First-principles data

HSE06 hybrid DFT gives F on O's site in Zn2BeO3 (Imm2) (site 2b at 0 0.5 0.3) a charge-state transition level (0/1+) referenced to the VBM of 3.52 eV and a charge-state transition level (0/1+) under the CBM of 0.06 eV.
HSE06 hybrid DFT predicts that Ta$_{3}$Co$_{2}$In$_{3}$ (No. 189) has a V/N of 17.2 Å³ per atom.
r2SCAN meta-GGA gives ZrTi$_{2}$Ta (No. 123) an absorptive part of the interband relative permittivity at 3 eV of 15 and an absorptive part of the interband relative permittivity at 5 eV of 13.
r2SCAN meta-GGA predicts that YbU$_{4}$N$_{5}$ (No. 166) has a NN U–N separation of 2.42 Å and a NN Yb–N separation of 2.45 Å.
r2SCAN meta-GGA predicts that Mn$_{4}$AlSnGe (No. 99) has a crystal density of 6.37 g/cc, an E$_{compound}$ − E$_{competing}$ phases of 96 meV/atom, a cohesive energy (E$_{coh}$) of 3.47 eV atom⁻¹ and a density of states at the Fermi level of 0.55 per eV per atom.
r2SCAN+rVV10 shifted to the HSE06 gap predicts that C$_{6}$H$_{4}$Cl$_{2}$CuN$_{2}$ (No. 14) has a photon energy hν at the 1 per micron onset of direct absorption of 3.25 eV, a calculated excess of the optical onset over the energy gap of 0.15 eV, a photon energy hν at the 10 per micron onset of direct absorption of 3.95 eV, an absorption coefficient at 589 nm from direct transitions of 0.00 per μm and an ideal solar cell efficiency η (thickness L = 0.5 μm, direct absorption) of 2.2 %.
PET-OMat-S (machine-learned potential) gives Heusler MnNi$_{2}$Sb (No. 225) (uniaxial strain ε = +1% along [001]) an E(ε) − E(0) of 0.047 meV/atom and an axial stress under uniaxial loading (tensile positive) of 0.088 GPa.
HSE06 hybrid DFT gives C$_{6}$H$_{5}$CuOS (No. 19) a calculated band gap E$_{g}$ of 2.38 eV.